Ba2CrH6 [Fm-3m] was studied in r2SCAN, where its magnetic moment at the Cr site equals 2.20 Bohr magnetons.

Within r2SCAN, V2Be17 [R-3m] is found to have a ρ of 2.63 g/cc, a ΔE vs. competing phases of -6 meV/atom, an E_coh per atom of 4.03 eV per atom and an electronic density of states at the Fermi level N(EF) of 0.16 per eV per atom.

beta-LaYbS3 was studied in r2SCAN, where its magnitude of the spin contribution to the ytterbium magnetic moment in the presence of SOC equals 0.65 Bohr magnetons.

CaAgSn2 [I4/mmm] was studied in r2SCAN, where its ε1 at 633 nm equals -21 and its ε2 at 633 nm equals 20.